Calculated properties

CaK$_{8}$Se$_{6}$ [I$\bar{4}$2m, No. 121]
functional: r2SCAN+rVV10
K 3p PDOS per atom integrated over occupied states: 6.0
occupied K 3p band centre relative to E$_{F}$: -13.36 eV
Se 4p PDOS per atom integrated over occupied states: 5.2
occupied Se 4p band centre relative to E$_{F}$: -0.77 eV

Au$_{3}$AgSi [Amm2, No. 38]
functional: r2SCAN meta-GGA
unscreened plasma frequency: 4.37 eV
v$_{F}$,rms: 6.87 ×10⁵ m/s
electrical resistivity times electron MFP: 18.9 ×10⁻¹⁶ Ω m²
lowest free-carrier plasma energy: 3.53 eV
largest principal plasma frequency: 5.54 eV
electrical resistivity times electron mean free path (ρ·λ) for transport along the best axis: 11.7 ×10⁻¹⁶ Ω m²

SnGeSi [P3m1, No. 156]
functional: r2SCAN meta-GGA
remark: without LO-TO splitting
highest phonon wavenumber at q = 0 (without LO–TO splitting): 455 cm⁻¹

ZnPb$_{2}$Ge$_{2}$O$_{7}$ [P$\bar{4}$2$_{1}$m, No. 113], at 9 GPa
functional: DFT (PBEsol)
median optical excitation energy: 7.150 eV

Co3Ni [Fm-3m], double counting: fixed, bands: r2scan, kelvin: 600
functional: r2SCAN+DMFT at 600 K with a fixed double counting
share of the density of states projected onto magnetic ions at the poorer gap edge in dynamical mean-field theory (0 if there is no gap or a wide band sets it): 0.00 %

ZnCuPdLa [R3m, No. 160], -3.6% (11$\bar{2}$0) biaxial strain
functional: DFT (PBEsol)
volume per atom: 18.6 Å^3/atom

Cr$_{2}$SiOSe$_{4}$ [P3m1, No. 156]
functional: r2SCAN+rVV10
ΔE$_{f}$: -1.14 eV/atom

ZnCuTi$_{4}$, (110) thin film, t ≈ 10 Å, outermost Cu atoms replaced with Ag
functional: DFT (PBEsol)
average distance from each atom to its closest neighbor: 2.699 Å
thickness between the outermost atoms: 8.334 Å
nearest-neighbor distance between a substituted site and the rest of the film: 2.734 Å

AlPd$_{2}$Mg$_{3}$Y$_{3}$ [P$\bar{6}$2m, No. 189]
functional: r2SCAN meta-GGA
N(E$_{F}$): 0.79 per eV per atom

Mo$_{3}$Ta$_{5}$ [P4/mmm, No. 123]
functional: DFT (PBEsol)
remark: doubtful: it relaxed to a cell whose proportions differ from the given one's by over 8%
ΔE$_{f}$: -0.16 eV/atom

Ag$_{2}$MgLa$_{2}$ [P4/mbm, No. 127]
functional: r2SCAN meta-GGA
nearest-neighbour Ag–Ag distance: 2.93 Å
shortest La–Ag distance: 3.11 Å
shortest Mg–Ag distance: 3.26 Å

SnAs2O4 [P21/c]
functional: r2SCAN meta-GGA
C11: 45.3 GPa
C12: 6.1 GPa
C13: 9.0 GPa
C22: 49.1 GPa
C23: -0.6 GPa
C33: 32.5 GPa

AgCuZrSe3 [P21/m]
functional: r2SCAN meta-GGA
m$_{e}$* along b: 0.41 m0
m$_{e}$* (6° from a*): 0.70 m0
electron effective mass at 6° from the c axis: 4.1 m0

YCo2As2 [I4/mmm]
functional: r2SCAN meta-GGA
shear modulus G: 71.9 GPa
elastic modulus: 182 GPa
Poisson ratio: 0.27
ρ: 7.55 g cm⁻³
hydrostatic bulk modulus: 131 GPa
universal elastic anisotropy (A$_{U}$): 0.13

Ag$_{3}$PSe$_{4}$ [I$\bar{4}$2m, No. 121], holes
functional: r2SCAN+SOC
remark: The undoped crystal's own electrons and holes change the coefficient by 10 μV/K or more up to 10¹⁸ per cm³ at 600 K and up to 10¹⁹ at 900 K, and the second set's often at heavier doping and lower temperature too. Those values, of which some even have their sign reversed, hang on the gap, and on giving electrons and holes the same relaxation time. r2SCAN usually makes a gap too narrow. HSE06 gives these bands a gap of 1.29 eV
thermoelectric power (TEP) at 300 K with doping of 1e+18 per cubic centimetre: 660 μV/K
thermoelectric power (TEP) at 300 K with doping of 1e+19 per cubic centimetre: 462 μV/K
thermoelectric power (TEP) at 300 K with doping of 1e+20 per cubic centimetre: 269 μV/K
thermoelectric power (TEP) at 300 K with doping of 1e+21 per cubic centimetre: 110 μV/K

Mg$_{2}$SiO$_{4}$ (magnesium orthosilicate) [Fd$\bar{3}$m, No. 227], oxygen vacancy (V$_\text{O}$)
functional: DD-RSH-CAM
(+1/+2) CTL above the VBM: 4.65 eV
(+1/+2) CTL below the CBM: 4.54 eV
(0/+1) CTL above the VBM: 5.05 eV
(0/+1) CTL below the CBM: 4.14 eV
(−1/0) CTL above the VBM: 8.20 eV
(−1/0) CTL below the CBM: 0.98 eV